DFT (r2SCAN) gives Yb₅CuSn₃ [P6₃/mcm] a volume of the unit cell of 480.4 Å³ and a number of atoms in the cell of 18. PET-OMat-S (machine-learned potential) gives HfSi2C3 [P63mc] a unit cell volume of 148.2 Å³ and a number of atoms in the cell of 12. DFT (PBE) predicts that PtAgCu2 [R-3m] has a unit-cell volume (hexagonal axes, Z = 6) of 347.7 Å³ and a volume per atom of 14.49 Å³. DFT (PBEsol) predicts that Pd₅ZnBi [P4/mmm] has a volume of the unit cell (Z = 1) of 116.8 Å³. DFT (r2SCAN) predicts that TiPt4Al3 [I4/mmm] has a cell volume V (16 atoms) of 236.8 Å³ and a volume per atom of 14.80 Å³. PET-MAD-S 1.6 (machine-learned potential) predicts that Al₃BP₃Sb [Amm2] has a unit cell volume (16 atoms) of 320.6 Å³. DFT (r2SCAN) gives Cu₃SbSe₄ [P-43m] a cell volume V of 181.2 Å³ and a number of atoms in the cell of 8. revTPSS predicts that Ba3Ho2P4S16 [Pbcn] has a volume of the conventional unit cell of 2506 Å³ and a number of atoms in the cell of 100. r2SCAN+rVV10 gives TlHg₃TiTa₃O₁₄ [R-3m] a cell volume V (hexagonal axes) of 836.2 Å³ and a number of atoms in the cell of 66. optPBE-vdW gives Sb₂Se₂Te [R3m] a unit cell volume (hexagonal axes) of 456.5 Å³, a number of formula units Z of 3 and a volume per atom of 30.43 Å³. DFT (r2SCAN) gives NaLiCuOF₂ [P1] a unit cell volume (72 atoms) of 735.8 Å³. SevenNet-l3i5 (machine-learned potential) gives Al₅NAsP₂Sb [Cm] a unit cell volume (Z = 2) of 402.7 Å³.